Within LDA, B1 NaH (+1% biaxial strain in the (001) plane, other dimensions held) is found to have a calculated band gap of 3.18 eV.
In the lab, In0.25Ga0.75As (alloy, F-43m) shows a band gap of 1.18 eV (film, strained on GaAs, optical measurement). Within HSE06, ordered In0.25Ga0.75As (P-4m2, no. 115) is found to have a calculated band gap of 0.77 eV.
Measurements on unstrained BeTe (F-43m) find a band gap of 2.8 eV (indirect). Within HSEsol, B3 BeTe (+1.6% biaxial strain in the (001) plane, other dimensions held) is found to have a calculated band gap of 2.49 eV.
OsSi3P3H (Cmc21) was studied in HSE06, where its calculated band gap equals 2.35 eV.